Calculated properties

| Formula | Space group | Functional | Energy above hull [meV/atom] | Cohesive energy [eV/atom] | Density [g/cm³] | Formation energy with spin-orbit coupling [eV/atom] |
|---|---|---|---|---|---|---|
| SnN2Se2 | C2/m | r2SCAN+rVV10 | 16 | 3.96 | 4.10 | -0.266 |